First-principles data

Ag2SbTe2 (P-1, triclinic)
functional: r2SCAN+rVV10
DOS at the Fermi level (SOC included): 0.011 per eV per atom

SrNi5Sb3 (Cmcm, orthorhombic)
functional: r2SCAN
DOS at the Fermi level (SOC included): 0.51 per eV per atom

Hf4TaC5 (R-3m)
functional: r2SCAN
DOS at the Fermi level (SOC included): 0.19 per eV per atom
cohesive energy including spin-orbit coupling: 7.99 eV per atom

Ni2CuSb (I4/mmm)
functional: r2SCAN
DOS at the Fermi level (SOC included): 0.47 per eV per atom

HfZrTiPd4P4 (Pm, monoclinic)
functional: r2SCAN
DOS at the Fermi level (SOC included): 0.11 per eV per atom

ordered Ta1.5Nb0.5Se (P4mm, tetragonal)
functional: r2SCAN+rVV10
DOS at the Fermi level (SOC included): 0.58 per eV per atom

PtV2Se7 (C2/m, monoclinic)
functional: r2SCAN+rVV10
DOS at the Fermi level (SOC included): 0.16 per eV per atom

Mg2HfAu3 (P4/mmm)
functional: r2SCAN
DOS at the Fermi level (SOC included): 0.42 per eV per atom

Cu2Fe3Sn(PO4)6 (P1, triclinic)
functional: r2SCAN+U
DOS at the Fermi level (SOC included): 0.22 per eV per atom

Pd5AuSe8 (F-43m, cubic)
functional: r2SCAN
DOS at the Fermi level (SOC included): 0.49 per eV per atom

Ba3PtIn3Sn2 (P-62m, hexagonal)
functional: r2SCAN
DOS at the Fermi level (SOC included): 0.55 per eV per atom

ZnGa6Sn (P-1, triclinic)
functional: r2SCAN
DOS at the Fermi level (SOC included): 0.33 per eV per atom